Computed values

At the r2SCAN+rVV10 with HSE06 band edges level, R-3 NiTiO3(10-11) on I4/mmm Ba2ZrS4(001) shows a valence band step from Ba₂ZrS₄ to NiTiO₃ of -0.87 eV and a conduction band step from Ba₂ZrS₄ to NiTiO₃ of 1.94 eV.
At the DFT-PBEsol level, NbVSr₂O₆ in C2/m, monoclinic (treated as non-magnetic) shows a volume of 12.0 Å^3/atom.
According to r2SCAN with HSE06 band edges, Mn on Rh's site in ZnRh2Se4 in Fd-3m has a 0–0 transition energy for electron capture starting from charge state +1 of 0.75 eV, a lattice relaxation energy for electron capture by the +1 charge state of 0.11 eV, a mean energy of the phonons coupled to electron capture by a center of charge +1 of 22 meV and an emission peak energy for radiative electron capture in charge state +1 of 0.65 eV.
At the DFT-r2SCAN level, AlGaO₃ in Pna2₁, orthorhombic shows a maximum thickness-shear electromechanical coupling coefficient k² of 4.0 %, a maximum e_31,f of 1.15 C/m2 and a maximum harvesting FOM (e_31,f)²/(ε_0ε_r) of 10.0 GPa.
According to rVV10, ordered MoS₀.₅Te₁.₅ in P-3m1, trigonal (-2% equibiaxial strain in (0001)) has a strain energy per atom of 10.09 meV per atom and an average in-plane stress (σ_xx + σ_yy)/2 (tensile > 0) of -3.415 GPa.
According to r2SCAN with HSE06 band edges, Cl replacing O in BaGe₂O₅ in Cmce, orthorhombic (Wyckoff 8e, fractional coordinates (0.25, 0.25, 0.25), defect formation energy minimized over allowed chemical potentials) has a formation energy in the 0 charge state with the Fermi level at the valence band maximum of 3.54 eV.
According to DFT-r2SCAN, Mo₅Nb₄Hf in P4/mmm, tetragonal (remark: metallic, and in good metals electrons carry most of the heat) has a K/μ of 3.41, a v_l of 5.36 km s⁻¹, a transverse speed of sound of 2.46 km s⁻¹, an average sound velocity of 2.78 km s⁻¹, a Debye temperature of 322 K and a minimum lattice thermal conductivity of 0.87 W/(m·K).
According to DFT-r2SCAN, Ru4RhGa5 in P4/mmm (remark: metallic, and in good metals electrons carry most of the heat) has a K/μ of 2.19, a v_l of 5.84 km s⁻¹, a transverse speed of sound of 3.11 km s⁻¹, an average sound velocity of 3.47 km s⁻¹, a Debye temperature of 435 K and a minimum lattice thermal conductivity of 1.2 W/(m·K).
At the DFT-r2SCAN level, GaRh₅Zr₂B₂ in P4/mbm, tetragonal shows a V_zz(Zr) of -4.44 ×10²¹ V/m², an electric field gradient asymmetry η at the zirconium nucleus of 0.50, a Zr NQCC (absolute value) of 18.9 MHz, a max. NQR freq. (Zr) of 5.43 MHz, a V_zz(Ga) of 2.92 ×10²¹ V/m² and an electric field gradient asymmetry η at the gallium nucleus of 0.00.
According to DFT-r2SCAN, BiCu₂Ca₂As in P-6m2, hexagonal (remark: without LO-TO splitting) has a highest-frequency Γ mode without LO–TO splitting of 224 cm^-1.
According to DFT-r2SCAN, Y₂Ge in Cmcm, orthorhombic has a net magnetic moment μ of 0.00 μB per atom.
At the r2SCAN+rVV10 level, Au₂TlRbI₄ in I222, orthorhombic shows an enthalpy of formation of -0.61 eV/atom.
According to DFT-r2SCAN, MoTiB₄ in Immm, orthorhombic has a modulus of rigidity (G) of 228 GPa, an elastic modulus of 543 GPa, a Poisson ratio (ν) of 0.19, a ρ_calc of 6.04 g/cm³, a bulk modulus of 289 GPa and an A^U of 0.20.
According to r2SCAN+rVV10 shifted to the HSE06 gap, C₁₆H₁₅N₂O₃P in P-1, triclinic has a refractive index n (λ → ∞) of 1.79, a high-frequency dielectric constant ε_∞ of 3.19, a n(589 nm) of 1.84, a long-wavelength birefringence of 0.335, a Δn at 589 nm of 0.384 and a constringence of 20.
At the DFT-r2SCAN level, BaAl₂O₇B₂ in R32, rhombohedral shows a static ε_r of 5.8.
According to r2SCAN+rVV10, cubic Li₂S(111) on a cubic Si(111) substrate has a closest atomic contact across the interface of 2.94 Å.
According to DFT-r2SCAN, Ru₃MnY₂ in R-3m, rhombohedral has a V_zz(Ru) of -3.03 ×10²¹ V/m², an electric field gradient asymmetry η at the ruthenium nucleus of 0.16, a Ru NQCC (absolute value) of 33.7 MHz and a max. NQR freq. (Ru) of 10.1 MHz.
According to r2SCAN+rVV10, β-W(100) on a rock-salt TbN(100) substrate (remark: this method failed a lab check: work of separation) has an interface separation energy of 3.63 J m⁻².
At the DFT-r2SCAN level, CrAg₆F₁₂ in R-3, rhombohedral shows a stiffness matrix element C11 of 83.7 GPa, a stiffness matrix element C12 of 57.7 GPa, a stiffness matrix element C13 of 58.8 GPa, a stiffness matrix element C33 of 86.7 GPa, a stiffness matrix element C44 of 10.9 GPa and a stiffness matrix element C14 of 0.1 GPa.
At the r2SCAN with HSE06 band edges level, a vacant Ga site in Ga₆Sr₅O₁₄ in P2₁/c, monoclinic (Wyckoff 4e, fractional coordinates (0.39, 0.06, 0.21), defect formation energy minimized over allowed chemical potentials) (remark: further charges may be stable) shows a defect formation energy at mid-gap of 3.30 eV.
At the r2SCAN+rVV10 level, cubic ScS(100) on an orthorhombic ZrGeTe₄(010) substrate shows a closest atomic contact across the interface of 2.79 Å and an interfacial dipole of -1.63 eV.
At the DFT-r2SCAN level, ordered Ba₁.₅Sr₀.₅MgSi₂O₇ in Cm, monoclinic (evaluated at temperature T = 300 K) shows a κ_lat (a axis) of 3.1 W/(m·K), a phonon thermal conductivity along b of 3.0 W/(m·K) and a LTC along the c-axis of 2.1 W/(m·K).
At the DFT-r2SCAN level, BeFe in P4/mmm, tetragonal shows an enthalpy of formation of -0.10 eV/atom.
At the DFT-PBEsol level, Os₂ReVTi₈B₁₂ in Pmmm, orthorhombic shows an enthalpy of formation of -0.96 eV/atom.